Computed values

monoclinic WYN3(11-1) slab (#15), outermost layer W, subsurface YN by DFT-r2SCAN => empty surface states below conduction bottom 2.42 eV, tensile surface stress averaged over directions 1.3 N/m
chalcopyrite ZnSiAs2(001) slab, outermost layer half a layer of As, subsurface ZnSi by DFT-r2SCAN => empty surface states below conduction bottom 0.63 eV, tensile surface stress averaged over directions 1.0 N/m
orthorhombic IrLaO3(100) slab (#62), outermost layer 2 O, subsurface La by DFT-r2SCAN => empty surface states below conduction bottom 0.69 eV, tensile surface stress averaged over directions 1.9 N/m
Ni2Ge(BO3)2 (R-3), (0001) surface, ending in half a plane of Ge over BO3 by r²SCAN+U+rVV10 => empty surface states below conduction bottom 0.50 eV, tensile surface stress averaged over directions 0.7 N/m
tetragonal scheelite VBiO4(001) slab, outermost layer 2 O, subsurface BiV by DFT-r2SCAN => empty surface states below conduction bottom 0.13 eV, tensile surface stress averaged over directions 0.7 N/m
trigonal V2MnAg2BaO8(0001) slab (#147), outermost layer half a layer of Ba, subsurface O by r²SCAN+U => empty surface states below conduction bottom 0.23 eV, tensile surface stress averaged over directions 0.5 N/m
orthorhombic MnSrBaSe3(100) slab (#62), outermost layer Sr, subsurface Se, Ba, Se, Mn and Se by r²SCAN+rVV10 => empty surface states below conduction bottom 0.41 eV, tensile surface stress averaged over directions -0.3 N/m
orthorhombic Ca2Si(001) slab, outermost layer Ca, subsurface Si by DFT-r2SCAN => empty surface states below conduction bottom 0.12 eV, tensile surface stress averaged over directions -0.2 N/m